First-principles data

With r2SCAN+rVV10, we obtain for Al₇ZnMgLi₃Sb₄Te₈ [P1] a unit cell volume of 711.1 Å³ and a number of atoms in the cell of 24. With r2SCAN+rVV10, we obtain for AcSeS [P2₁/c] a unit cell volume (12 atoms) of 318.4 Å³ and a volume per atom of 26.53 Å³. Calculations on Mg₃HgS₄ [P4̄m2] with rSCAN yield a unit cell volume of 186.7 Å³ and a number of atoms in the cell of 8. Calculations on Au₂I₃Cl [P1̄] with r2SCAN+rVV10 yield a unit cell volume of 403.2 Å³ and a number of atoms in the cell of 12. Calculations on Ir₆TiHf₃Sc₄ [Cm] with PBEsol yield a unit cell volume of 511.6 Å³ and a number of formula units Z of 2. With rev-vdW-DF2, we obtain for SrCsI₃ [Cmcm] a unit cell volume (Z = 4) of 930.0 Å³. Calculations on Rb3LaSm2Te6 [C2/m] with r2SCAN+rVV10 yield a unit cell volume (Z = 2) of 930.5 Å³. Calculations on InN with r2SCAN yield a unit cell volume of 62.36 Å³, a number of formula units Z of 2 and a volume per atom of 15.59 Å³.